Computed values

compound  space group  functional  result
CuZnSSe  P3m1  PET-OMat-S (machine-learned potential)  volume of the conventional unit cell (Z = 1) 81.89 Å³; volume per atom 20.47 Å³
KTaF6 (potassium hexafluorotantalate)  R-3m  PBEsol  volume of the conventional unit cell (hexagonal axes, Z = 3) 387.2 Å³
TlSe-type In0.5Ga0.5Se  -  HSE06  volume of the conventional unit cell 420.6 Å³; number of atoms in the cell 16
HfTi3N  Amm2  PET-OMAD-S (machine-learned potential)  volume of the conventional unit cell 151.3 Å³; number of atoms in the cell 10; volume per atom 15.13 Å³
NaFe3O5  F23  r2SCAN+U  volume of the conventional unit cell (Z = 16) 2035 Å³
Li2TiCrSe4  P2/m  r2SCAN  volume of the conventional unit cell (8 atoms) 150.7 Å³
Ta3CuAu2Zn6  Cmmm  r2SCAN+rVV10  volume of the conventional unit cell 360.5 Å³; number of atoms in the cell 24
GeS2  Fdd2  GAM  volume of the conventional unit cell (72 atoms) 2049 Å³